First-principles data

Mn2TaTe3 in #11
functional: r2SCAN+rVV10
mean Bader effective charge QB of Mn: 0.58 e
mean Bader effective charge QB of Ta: 1.01 e
mean Bader effective charge QB of Te: -0.72 e

InP/InxGa1−xAs (x = 0.1875) interface on InP(001)
functional: HSE06 + spin-orbit coupling
conduction-band offset (In0.1875Ga0.8125As minus InP): -0.219 eV
valence-band offset (InP minus In0.1875Ga0.8125As): -0.539 eV
calculated bandgap of InP: 1.384 eV
calculated bandgap of In0.1875Ga0.8125As: 0.626 eV

dhcp cobalt
functional: r2SCAN meta-GGA
mean Bader effective charge QB of Co: 0.00 e

Ca2ZnSn in P4/mmm
functional: DFT (PBEsol)
softest optical mode frequency at q = 0 (negative if unstable): 34.25 cm^-1

In2H2Te2SO11 in C2/c
functional: r2SCAN+rVV10
ΔE_hull: 0.0 meV atom⁻¹
atomisation energy per atom: 4.20 eV atom⁻¹
crystallographic density Dx: 4.97 g/cm3
heat of formation with spin-orbit effects included: -1.447 eV atom⁻¹

Be3CoS4 in #156
functional: Boltzmann equation in r2SCAN
remark: without scattering by spins
ratio of maximum to minimum directional lattice thermal conductivity at 300 K from the Boltzmann transport equation with the r2SCAN functional: 3.12
lattice thermal conductivity along the least conductive direction at 300 K (r2SCAN): 15.9 W/(m·K)
directionally averaged lattice thermal conductivity κL at 300 K from the r2SCAN phonon BTE: 38.38 W/(m·K)

Pt3Sn2Ge2 in #12
functional: r2SCAN meta-GGA
shear modulus: 35.0 GPa
E-modulus: 95.5 GPa
lateral contraction ratio ν: 0.36
crystallographic density Dx: 11.5 g/cm3
B: 116 GPa
AU: 2.1

ScZrN2 in P4/mmm
functional: optPBE-vdW
remark: without LO-TO splitting
top zone-centre optical mode: 486 cm^-1

CH3KO4S in P21/c
functional: r2SCAN+rVV10
Pugh's ratio B/G: 1.92
longitudinal wave speed cL: 4.11 km/s
vt: 2.28 km/s
average sound velocity: 2.54 km/s
Debye temperature: 337 K
theoretical minimum κL: 0.96 W/(m·K)

YNi5Al in #62
functional: r2SCAN meta-GGA
volume per atom: 13.2 A^3/atom

NiRhPt2 in #123
functional: r2SCAN meta-GGA
magnetization M: 0.69 μB per atom

LaGaBi2 in #191
functional: r2SCAN+rVV10
shear modulus: 34.6 GPa
E-modulus: 86.8 GPa
lateral contraction ratio ν: 0.25
crystallographic density Dx: 8.90 g/cm3
B: 59.0 GPa
AU: 0.04

PtGeSe in #29
functional: r2SCAN+rVV10
crystallographic density Dx: 10.45 g/cm3
formation energy with respect to competing phases: -201 meV atom⁻¹
atomisation energy per atom: 4.92 eV atom⁻¹
experimental value: density 10.57 g/cm³ (X-ray density)

Ca2Bi2O2S3 in #12, p-type carriers
functional: HSE06 + spin-orbit coupling
maximum PF/τ at 600 K with a Seebeck coefficient of at least 100 μV/K in magnitude: 14 ×10¹⁰ W/(m K² s)

Pd2B in #58
functional: r2SCAN meta-GGA
average linear thermal expansion coefficient at 300 K: 9.5 ×10⁻⁶ K⁻¹
mean coefficient of linear thermal expansion from 300 to 1000 K: 10.6 ×10⁻⁶ K⁻¹
coefficient of thermal expansion at 300 K in the full quasiharmonic approximation: 10.1 ×10⁻⁶ K⁻¹
electronic component αe of the coefficient of thermal expansion: 0.1 ×10⁻⁶ K⁻¹
Grüneisen parameter γ at 300 K: 1.83
thermal pressure slope αV·KT at 300 K: 5.1 MPa/K

CrAsSe4 in #12, at 300 K
functional: r2SCAN+rVV10
median mean free path Λ of thermal energy carriers: 25 nm
κ-weighted median phonon speed: 2.2 km/s
median heat-carrier lifetime: 10 ps